Calculations on hexagonal PtSc6Te2 (P-62m) with PET-OMAD-S (machine-learned potential) yield a conventional cell volume (9 atoms) of 193.2 Å³.

Calculations on AgCuIn (I4mm) with DFT (LDA) yield a conventional cell volume (Z = 2) of 96.14 Å³.

Calculations on hexagonal AlPt2 (P63/mmc) with hybrid DFT (HSE06) yield a conventional cell volume of 88.02 Å³, a number of formula units Z of 2 and a volume per atom of 14.67 Å³.

With DFT (PBEsol), we obtain for tetragonal SnTiSr2O6 (P4/mmm) a conventional cell volume (Z = 1) of 126.1 Å³.

With DFT (PBE), we obtain for trigonal CoRu5 (P-3m1) a conventional cell volume of 160.0 Å³ and a number of formula units Z of 2.

Calculations on rhombohedral Ga5P4As (R3m) with DFT (PBE) yield a conventional cell volume (hexagonal axes) of 642.2 Å³ and a number of atoms in the cell of 30.

With SevenNet-0 (machine-learned potential), we obtain for Mn2B (I4/mcm) a conventional cell volume (12 atoms) of 105.5 Å³.

With DFT (r2SCAN), we obtain for rocksalt silver fluoride a conventional cell volume (Z = 4) of 118.9 Å³ and a volume per atom of 14.86 Å³.

With DFT (r2SCAN), we obtain for hexagonal MnAgS2 (P63/mmc) a conventional cell volume (8 atoms) of 160.6 Å³ and a volume per atom of 20.07 Å³.

With DFT (r2SCAN), we obtain for orthorhombic chromium arsenate (Cmcm) (remark: not the ground state) a conventional cell volume of 267.5 Å³ and a number of atoms in the cell of 24.

With DFT (PBE), we obtain for Na2SO4 (I-4) a conventional cell volume of 229.9 Å³ and a number of formula units Z of 2.

Calculations on trigonal NbTa2C3 (P3) with SevenNet-l3i5 (machine-learned potential) yield a conventional cell volume of 145.2 Å³ and a number of atoms in the cell of 12.

Calculations on perovskite strontium molybdate(IV) (Pm-3m) with DFT (PBEsol) yield a conventional cell volume of 61.53 Å³, a number of atoms in the cell of 5 and a volume per atom of 12.31 Å³.

Calculations on cubic Ru4Cu3O12 (Im-3) with r²SCAN+U yield a conventional cell volume of 398.2 Å³, a number of formula units Z of 2 and a volume per atom of 10.48 Å³.

Calculations on GeSnSTe (R3m) with DFT (PBE) yield a conventional cell volume (hexagonal axes) of 324.1 Å³, a number of formula units Z of 3 and a volume per atom of 27.01 Å³.

Calculations on ScTiCu4Al2 (P4/mmm) with PET-OMat-S (machine-learned potential) yield a conventional cell volume (8 atoms) of 113.9 Å³ and a volume per atom of 14.24 Å³.

Calculations on tetragonal AlNbTi2 (P4/mmm) with DFT (PBEsol) yield a conventional cell volume of 65.66 Å³ and a number of formula units Z of 1.

Calculations on B-α cesium tin iodide with DFT (r2SCAN) yield a conventional cell volume (Z = 1) of 243.3 Å³ and a volume per atom of 48.67 Å³.

With PET-OMAD-S (machine-learned potential), we obtain for monoclinic Cu2MgSiS2Te2 (C2) a conventional cell volume (16 atoms) of 357.1 Å³.

With MACE-MPA-0 (machine-learned potential), we obtain for BeCdHg2Te4 (I-4) a conventional cell volume of 526.9 Å³, a number of atoms in the cell of 16 and a volume per atom of 32.93 Å³.

With DFT (PBE), we obtain for monoclinic AlScInYN4 (P2/m) a conventional cell volume of 95.23 Å³ and a number of atoms in the cell of 8.

With DFT (r2SCAN), we obtain for rocksalt indium nitride (Fm-3m) a conventional cell volume of 100.9 Å³, a number of formula units Z of 4 and a volume per atom of 12.62 Å³.

With HSE06+D3, we obtain for tetragonal bismuth oxyselenide (I4/mmm) a conventional cell volume of 175.9 Å³ and a number of atoms in the cell of 10.

Calculations on rhombohedral GaNi2Y (R-3m) with DFT (PBEsol) yield a conventional cell volume (hexagonal axes) of 193.7 Å³ and a number of formula units Z of 3.